Calculated properties

Task: estimate the hybrid DFT (HSE06) result for CoZr$_4$N$_5$ (space group I4/m) (remark: not the ground state).
Answer: magnetic moment per formula unit 2.32 μB

Q: What does r2SCAN+rVV10 give for Nb$_2$SiO$_7$ (space group P4/mbm)?
A: The total spin moment per formula unit is 0.00 μB.

Task: estimate the DFT (r2SCAN) result for PdTlPb2 (space group P4/mmm).
Answer: magnetic moment 0.00 μB/formula unit

Q: What does r2SCAN+rVV10 give for BiSF (space group P4/nmm)?
A: The total magnetic moment is 0.00 μB per formula unit.

Q: What does revPBE0 give for Mn$_2$Pb$_3$Se$_2$Te$_3$ (space group R3m) (remark: not the ground state)?
A: The total magnetic moment is 10.0 μB/formula unit.

Q: What does DFT (r2SCAN) give for Sr$_3$Pd$_2$Cu (space group Pnma)?
A: The magnetic moment is 0.00 μB per formula unit.

Q: What does DFT-PBEsol give for ScMnGe (space group Pnma) (remark: not the ground state)?
A: The total magnetic moment is 2.01 μB per formula unit.

Task: estimate the PBEsol+SOC result for GdPtPO (space group P4/nmm) (remark: another spin order may be lower).
Answer: net magnetic moment 6.87 μB per formula unit

Task: estimate the PBE+U result for Ba3NiGe5O14 (space group P321) (remark: another spin order may be lower).
Answer: magnetic moment per formula unit 2.00 μB

Q: What does MS-B86bl give for Fe$_3$Co$_4$Cu (space group P4/mmm) (remark: another spin order may be lower)?
A: The total spin moment is 15.01 μB per formula unit.

Task: estimate the r2SCAN+rVV10 result for Mg$_2$PoTe (space group I$\bar{4}$2d).
Answer: total magnetic moment 0.00 μB/formula unit

Q: What does DFT (r2SCAN) give for NaInSb (space group C2/m)?
A: The magnetic moment is 0.00 μB per formula unit.

Task: estimate the r2SCAN+rVV10 result for CaI$_2$ (calcium iodide) (space group Pbcn).
Answer: total magnetic moment 0.00 μB/formula unit

Task: estimate the hybrid DFT (HSE06) result for LaMn2Ge2 (space group Fmmm) (remark: another spin order may be lower).
Answer: magnetic moment per formula unit 8.30 μB

Q: What does LDA (VWN) give for CrRuP (space group Pnma)?
A: The net moment per formula unit is 0.00 μB.

Task: estimate the DFT (LDA) result for TiNb2MoN4 (space group P-6m2).
Answer: total magnetic moment per formula unit 0.00 μB

Q: What does DFT (r2SCAN) give for Mg2OTe (space group P4/nmm)?
A: The net moment per formula unit is 0.00 μB.

Q: What does DFT (r2SCAN) give for CoPtCu (space group P3m1) (remark: another spin order may be lower)?
A: The total magnetic moment is 2.16 μB per formula unit.

Task: estimate the SCAN result for CoZnOS (space group P3m1) (remark: another spin order may be lower).
Answer: total spin moment per formula unit 3.00 μB

Task: estimate the DFT-PBE result for FeNi$_2$Pt (space group Pmmm) (remark: another spin order may be lower).
Answer: net moment 4.35 μB/formula unit

Q: What does hybrid DFT (HSE06) give for MgCoO$_2$ (space group Pmmm)?
A: The total spin moment per formula unit is 0.00 μB.

Task: estimate the rev-vdW-DF2 result for CeIn3 (space group Pm-3m) (remark: in its own antiferromagnetic order).
Answer: net magnetisation per formula unit 0.00 Bohr magnetons

Task: estimate the r2SCAN+rVV10 result for Pb2BrCl3 (space group Pmn21).
Answer: net moment 0.00 μB/formula unit

Q: What does DFT (r2SCAN) give for Li15Cu8Al6 (space group R-3m)?
A: The magnetic moment per formula unit is 0.00 μB.

Task: estimate the DFT (LDA) result for LiSrPd4 (space group Cmmm).
Answer: net magnetic moment 0.00 μB per formula unit

Task: estimate the r2SCAN+U result for SrMnO3 (space group C2/m).
Answer: total magnetic moment per formula unit 0.00 μB

Q: What does DFT (r2SCAN) give for Mg$_4$Ga$_2$SiB$_2$ (space group P$\bar{6}$m2)?
A: The magnetic moment is 0.00 μB per formula unit.

Task: estimate the WC result for Zn$_4$CoIr$_7$ (space group C2) (remark: another spin order may be lower).
Answer: magnetic moment per formula unit 2.12 μB

Q: What does DFT (r2SCAN) give for NbAu$_7$ (space group Fm$\bar{3}$m)?
A: The total magnetic moment per formula unit is 2.67 μB.

Q: What does hybrid DFT (HSE06) give for MgBe3Se4 (space group P-4m2)?
A: The magnetic moment is 0.00 μB/formula unit.

Task: estimate the DFT (r2SCAN) result for Eu6PbSnO2 (space group Fm-3m).
Answer: net magnetisation per formula unit 42.02 Bohr magnetons

Q: What does DFT-PBE give for Zr$_6$Os$_7$Si$_5$ (space group Pmm2)?
A: The total spin moment is 0.00 μB per formula unit.